Calculated properties

Q: What does r2SCAN give for trigonal RbHgRhF6 in P312?
A: The electrons per atom (filled shells, F 2p) is 5.6 and the band centre from the valence band top (filled shells, F 2p) is -4.18 eV.

Task: estimate the r2SCAN result for BaCu(SeO3)2 in C2/c.
Answer: electrons per atom (filled shells, Ba 5p) 6.0, band centre from the valence band top (filled shells, Ba 5p) -10.76 eV, electrons per atom (filled shells, Cu 3d) 9.2, band centre from the valence band top (filled shells, Cu 3d) -2.17 eV, electrons per atom (filled shells, Se 4p) 2.1 and band centre from the valence band top (filled shells, Se 4p) -5.22 eV

Q: What does r2SCAN+U give for orthorhombic Ag2NiScF7 in Imm2?
A: The electrons per atom (filled shells, Ag 4d) is 10, the band centre from the valence band top (filled shells, Ag 4d) is -0.89 eV, the electrons per atom (filled shells, Ni 3d) is 8.1, the band centre from the valence band top (filled shells, Ni 3d) is -2.33 eV, the electrons per atom (filled shells, Sc 3d) is 1.0 and the band centre from the valence band top (filled shells, Sc 3d) is -4.84 eV.

Q: What does r2SCAN give for cubic TaNbMn2 in Fm-3m?
A: The electrons per atom (filled shells, Ta 5d) is 4.0, the band centre from the Fermi level (filled shells, Ta 5d) is -2.81 eV, the electrons per atom (filled shells, Nb 4d) is 4.3, the band centre from the Fermi level (filled shells, Nb 4d) is -2.90 eV, the electrons per atom (filled shells, Mn 3d) is 5.9 and the band centre from the Fermi level (filled shells, Mn 3d) is -1.95 eV.

Q: What does r2SCAN give for rhombohedral PbZrO3 in R-3c?
A: The electrons per atom (filled shells, Pb 6s) is 1.9, the band centre from the valence band top (filled shells, Pb 6s) is -5.80 eV, the electrons per atom (filled shells, Pb 6p) is 0.9, the band centre from the valence band top (filled shells, Pb 6p) is -3.19 eV, the electrons per atom (filled shells, Zr 4d) is 1.8 and the band centre from the valence band top (filled shells, Zr 4d) is -3.41 eV.

Q: What does r2SCAN give for orthorhombic Ce3Ni2Si8 in Cmmm?
A: The electrons per atom (filled shells, Si 3p) is 2.7 and the band centre from the Fermi level (filled shells, Si 3p) is -4.12 eV.

Task: estimate the r2SCAN+rVV10 result for triclinic C12H17NO3S in P-1.
Answer: electrons per atom (filled shells, C 2p) 2.9, band centre from the valence band top (filled shells, C 2p) -4.47 eV, electrons per atom (filled shells, H 1s) 0.7, band centre from the valence band top (filled shells, H 1s) -4.94 eV, electrons per atom (filled shells, O 2p) 4.8 and band centre from the valence band top (filled shells, O 2p) -2.95 eV

Q: What does r2SCAN give for rhombohedral YNi2Al in R-3m?
A: The electrons per atom (filled shells, Y 4d) is 2.1, the band centre from the Fermi level (filled shells, Y 4d) is -2.40 eV, the electrons per atom (filled shells, Ni 3d) is 8.9, the band centre from the Fermi level (filled shells, Ni 3d) is -1.92 eV, the electrons per atom (filled shells, Al 3p) is 2.5 and the band centre from the Fermi level (filled shells, Al 3p) is -2.98 eV.